Calculated properties

According to r2SCAN meta-GGA, the (02-21) surface of CrGa in R-3m (ending in Cr over Ga and, on the other side, ending in Ga over 2 Cr) has a mean surface energy γ of 1.46 J/m^2 and an average of the principal surface stresses (mean of both faces, tension positive) of 0.9 N/m.

At the r2SCAN meta-GGA level, Sr2Pd3Ag in R-3m shows a total e–ph coupling constant of 0.16, a partial λ of the lowest three phonon branches relative to λ_tot of 30 %, a superconducting transition temperature of 0.00 K, an anisotropic superconducting transition temperature of 0.00 K, an electronic specific heat coefficient γ including electron-phonon enhancement of 6.1 mJ/(K² mol of formula units) and a spin-summed Fermi-level DOS of 0.37 per eV per atom.

According to DFT (PBEsol), Cd4SSeTe2 in #111 has a heat of formation of -0.47 eV per atom.

According to r2SCAN meta-GGA, NbMnFeGa in #216 has a number of electrons in occupied 4s states per Ga atom of 1.2, a centre of gravity of the occupied Ga 4s states with respect to the Fermi energy of -7.63 eV, a number of electrons in occupied 4p states per Ga atom of 2.8 and a centre of gravity of the occupied Ga 4p states with respect to the Fermi energy of -3.34 eV.

At the r2SCAN meta-GGA level, Sr2In12Ga in #125 shows a mean Bader basin volume V_Bader of Sr of 22.6 Å^3, a mean Bader basin volume V_Bader of In of 29.5 Å^3 and a mean Bader basin volume V_Bader of Ga of 21.3 Å^3.

According to r2SCAN+rVV10, Bi(0001) on Co-ended CoSi(111) (FeSi structure) has an interface separation energy of 1.03 J/m^2, a Young's contact angle of 0 deg and an interlayer distance at the interface of 1.64 Å.

According to r2SCAN+rVV10, RbAcMgSe3 in #11 has an E_above_hull of 70 meV atom⁻¹, an E_coh per atom of 4.25 eV per atom, a mass density of 4.51 g/cm^3 and a formation energy with SOC of -1.813 eV per atom.

According to r2SCAN+rVV10, Ba3As4 in #43 has a K/G of 1.90, a P-wave velocity V_P of 3.50 km s⁻¹, a transverse wave speed c_T of 1.95 km s⁻¹, a mean acoustic wave velocity of 2.17 km s⁻¹, a T_D of 202 K and a glass limit of κ_lat of 0.40 W/m·K.